- BaNb<sub>7</sub>O<sub>9</sub> [P4/mmm], dilute Sc solute: r2SCAN (remark: it replaces Nb) enthalpy of solution at saturation 0.90 eV, solute misfit volume 2.3 Å³ per solute atom
- epsilon-tungsten semicarbide, dilute Mo solute: r2SCAN (remark: it replaces W) enthalpy of solution at saturation -0.21 eV, solute misfit volume 0.1 Å³ per solute atom
- AlTi<sub>3</sub>N<sub>4</sub> [Pm-3m], dilute Mg solute: r2SCAN (remark: it replaces Al) enthalpy of solution at saturation -2.13 eV, solute misfit volume 2.0 Å³ per solute atom
- CsCl-type ruthenium monoaluminide, dilute Rh solute: r2SCAN (remark: it replaces Ru) enthalpy of solution at saturation 0.05 eV, solute misfit volume -0.2 Å³ per solute atom, E<sub>bind</sub> of the solute with its most strongly bound neighboring vacancy 0.03 eV
- δ-TaN [Fm-3m], dilute Rh solute: r2SCAN (remark: it replaces Ta) enthalpy of solution at saturation 2.61 eV, solute misfit volume 4.8 Å³ per solute atom, impurity moment μ<sub>imp</sub> 1.4 μ_B
- Ni<sub>2</sub>Ta<sub>9</sub>S<sub>6</sub> [P-62m], dilute Mn solute: r2SCAN (remark: it replaces Ni) enthalpy of solution at saturation 0.46 eV, solute misfit volume 1.6 Å³ per solute atom
- V12Al3C8 [P63/mcm], dilute La solute: r2SCAN (remark: it replaces Al) enthalpy of solution at saturation 3.01 eV, solute misfit volume 12.5 Å³ per solute atom
- hP12-WB2 [P63/mmc], dilute Si solute: r2SCAN (remark: it replaces B) enthalpy of solution at saturation 1.72 eV, solute misfit volume 7.1 Å³ per solute atom
- Zr<sub>5</sub>Sb<sub>3</sub>S [P6<sub>3</sub>/mcm], dilute Sr solute: r2SCAN (remark: it replaces Zr) enthalpy of solution at saturation 1.59 eV, solute misfit volume 14.0 Å³ per solute atom
- TiW<sub>7</sub> [Im-3m], dilute Hf solute: r2SCAN (remark: it replaces Ti) enthalpy of solution at saturation 0.74 eV, solute misfit volume 4.0 Å³ per solute atom
- tetragonal pentamolybdenum trisilicide [I4/mcm], dilute Zn solute: r2SCAN (remark: it replaces Si) enthalpy of solution at saturation 0.39 eV, solute misfit volume 1.9 Å³ per solute atom
- La<sub>3</sub>Ni<sub>3</sub>Zn [Cmcm], dilute Mn solute: r2SCAN (remark: it replaces Zn) enthalpy of solution at saturation 0.32 eV, solute misfit volume 2.4 Å³ per solute atom, impurity moment μ<sub>imp</sub> 3.8 μ_B
- scandium monogermanide [Cmcm], dilute P solute: r2SCAN (remark: it replaces Ge) enthalpy of solution at saturation 0.88 eV, solute misfit volume -4.0 Å³ per solute atom
- NiAs-type scandium monotelluride, dilute Pd solute: r²SCAN+rVV10 (remark: it replaces Te) enthalpy of solution at saturation 0.99 eV, solute misfit volume -3.9 Å³ per solute atom
- orthorhombic Fe<sub>7</sub>C<sub>3</sub> [Pnma], dilute Bi solute: r2SCAN (remark: it replaces Fe) enthalpy of solution at saturation 4.90 eV, solute misfit volume 16.5 Å³ per solute atom
- Hf<sub>3</sub>Te<sub>2</sub> [I4/mmm], dilute Ta solute: r²SCAN+rVV10 (remark: it replaces Hf) enthalpy of solution at saturation -0.02 eV, solute misfit volume -2.9 Å³ per solute atom
- Co<sub>7</sub>NiSi<sub>16</sub> [Fm-3m], dilute Sr solute: r2SCAN (remark: it replaces Si) enthalpy of solution at saturation 5.41 eV, solute misfit volume 20.1 Å³ per solute atom
- rock-salt zirconium mononitride [Fm-3m], dilute Ga solute: r2SCAN (remark: it replaces Zr) enthalpy of solution at saturation 1.92 eV, solute misfit volume -3.1 Å³ per solute atom
- ordered InSb<sub>0.5</sub>As<sub>0.5</sub> [P-4m2], dilute Cu solute: r²SCAN+rVV10 (remark: it replaces In) enthalpy of solution at saturation 1.21 eV, solute misfit volume -22.8 Å³ per solute atom
- Ti<sub>3</sub>VN<sub>4</sub> [Pm-3m], dilute Cu solute: r2SCAN (remark: it replaces V) enthalpy of solution at saturation 1.62 eV, solute misfit volume 0.2 Å³ per solute atom
- SrPtIn [Pnma], dilute Al solute: r2SCAN (remark: it replaces In) enthalpy of solution at saturation 0.25 eV, solute misfit volume -6.6 Å³ per solute atom
- ordered NiGe<sub>0.25</sub>Si<sub>0.75</sub> [P2<sub>1</sub>/m], dilute S solute: r2SCAN (remark: it replaces Ge) enthalpy of solution at saturation 1.48 eV, solute misfit volume -0.7 Å³ per solute atom
- Ti<sub>4</sub>C<sub>3</sub>N [Pm-3m], dilute Al solute: r2SCAN (remark: it replaces Ti) enthalpy of solution at saturation 1.70 eV, solute misfit volume -1.1 Å³ per solute atom
- 1T-platinum ditelluride, dilute Mn solute: r²SCAN+rVV10 (remark: it replaces Pt) enthalpy of solution at saturation 0.14 eV, solute misfit volume 3.0 Å³ per solute atom, impurity moment μ<sub>imp</sub> 3.9 μ_B